Simulation summary

| compound | space group | case | method | remark | result |
|---|---|---|---|---|---|
| AlSc6Zr | Cmmm | - | DFT (r2SCAN) | - | ΔH_f -0.05 eV atom⁻¹ |
| HfPt6Zr | P6_3/mmc | - | DFT (r2SCAN) | - | plasma energy ħω_p 2.10 eV; rms Fermi velocity ⟨v_F²⟩^(1/2) 5.30 ×10⁵ m/s; ρ_0 × λ 64.5 ×10⁻¹⁶ Ω m²; ω_p,min 1.90 eV; maximum plasma energy ħω_p 2.44 eV; product of bulk resistivity and mean free path (ρ_0λ) along the optimal axis 43.6 ×10⁻¹⁶ Ω m² |
| Al3NO3 | R-3m | C on the O site (C_O), in the growth limit that most favours this defect | r2SCAN with HSE06 band edges | further charges may be stable | defect formation energy with E_F halfway between the VBM and CBM 3.70 eV |
| BrHTeTi | R3m | - | HSE06+D3(BJ) | - | volume 17.4 Å3/atom |